Calculated properties

perturbation theory (r2SCAN) predicts that HgAs<sub>2</sub> (P4<sub>3</sub>2<sub>1</sub>2) has an electronic permittivity, as AMSET was given it of 14.4. perturbation theory (r2SCAN) gives Cu2HgTiSe4 (I-42m) (temperature: 600, bands: hse06, carriers: holes, doping: 19) an electronic permittivity, as AMSET was given it of 12.8. perturbation theory (r2SCAN) predicts that olivine-type Mg<sub>2</sub>GeS<sub>4</sub> has an electronic permittivity, as AMSET was given it of 4.9. perturbation theory (r2SCAN) predicts that Y3GaS6 (Cmc21) has an electronic permittivity, as AMSET was given it of 6.0. perturbation theory (r2SCAN) predicts that CuPt-ordered InGaP<sub>2</sub> (R3m) has an electronic permittivity, as AMSET was given it of 9.6. perturbation theory (r2SCAN) predicts that RbCuHfS<sub>3</sub> (Cmcm) (temperature: 900, bands: hse06, carriers: electrons, doping: 19) has an electronic permittivity, as AMSET was given it of 6.4. perturbation theory (r2SCAN) predicts that TlBrF (P4/mbm) (temperature: 900, bands: hse06, carriers: holes, doping: 19) has an electronic permittivity, as AMSET was given it of 4.2. perturbation theory (r2SCAN) gives Ca2AuP (P21/m) (temperature: 600, bands: hse06, carriers: electrons, doping: 19) an electronic permittivity, as AMSET was given it of 12.4. perturbation theory (r2SCAN) predicts that LuAl<sub>3</sub>C<sub>3</sub> (P6<sub>3</sub>/mmc) has an electronic permittivity, as AMSET was given it of 9.8.